Al1 Se8 V4 [F-43m] by PBEsol+DMFT → maximum PM-phase persistent d-shell moment 1.059 μB, instantaneous d-shell moment (maximum over sites) 2.087 μB
Cr1 Rh1 Te1 [Cmcm], at 4 GPa by PBEsol+DMFT → maximum PM-phase persistent d-shell moment 0.384 μB, instantaneous d-shell moment (maximum over sites) 2.142 μB, mass enhancement factor 1.371